Computed values

MACE-MPA-0 (machine-learned potential) predicts that AgAl3 (I4/mmm, No. 139) has a unit-cell volume of 135.3 Å³, a number of formula units Z of 2 and a volume per atom of 16.91 Å³. LDA gives Ga2Al2As2PSb (P2) a cell volume (8 atoms) of 184.6 Å³ and a volume per atom of 23.07 Å³. r²SCAN predicts that NaCaAu2As2 (P-6m2) has a unit cell volume (Z = 1) of 137.1 Å³ and a volume per atom of 22.85 Å³. r2SCAN+SOC gives HgZnS2 (P63mc) a volume of the conventional unit cell of 179.8 Å³ and a number of formula units Z of 2. r2SCAN+D4 gives LuBi3O4Cl4 (Amm2, No. 38) a cell volume V (Z = 2) of 441.4 Å³ and a volume per atom of 18.39 Å³. r²SCAN predicts that KVN2 (P4/nmm, No. 129) has a cell volume of 116.1 Å³ and a number of formula units Z of 2. GGA-PBEsol predicts that KAg2Sb (Cmcm, No. 63) has a unit cell volume (16 atoms) of 419.8 Å³ and a volume per atom of 26.24 Å³. r2SCAN+rVV10 predicts that KCd2SbBr8 (P2/m, No. 10) has a cell volume of 377.3 Å³ and a number of formula units Z of 1. SevenNet-l3i5 (machine-learned potential) predicts that aluminum arsenate (AlAsO4) (C2221, No. 20) has a volume of the unit cell of 391.4 Å³ and a number of atoms in the cell of 24. PET-MAD-S 1.6 (machine-learned potential) gives Hf2ScN (P63/mmc, No. 194) a cell volume (Z = 2) of 142.2 Å³ and a volume per atom of 17.77 Å³. r²SCAN predicts that K3Cu3AlF12 (R-3m, No. 166) has a volume of the conventional unit cell (hexagonal axes, Z = 3) of 737.0 Å³. MACE-MPA-0 (machine-learned potential) predicts that Pd2In3 (P-3m1, No. 164) has a unit-cell volume of 103.2 Å³, a number of atoms in the cell of 5 and a volume per atom of 20.64 Å³.